Calculated properties

[r2SCAN+rVV10] cubic Sr₃PBr₃ in I4₁32: bulk elastic modulus = 23 GPa
[r²SCAN] trigonal Ce₂N₂Se in P3̄m1 (remark: without LO-TO splitting): highest-frequency Γ mode without LO–TO splitting = 468 cm-1
[r2SCAN+rVV10] C2/c Bi2Se3O10(11-1) on R3c LiTaO3(11-20): minimum distance across the interface d_min = 2.04 Å
[optB86b-vdW] orthorhombic ordered K₀.₅Rb₁.₅PdH₂ in Amm2: calculated band gap E_g = 0.98 eV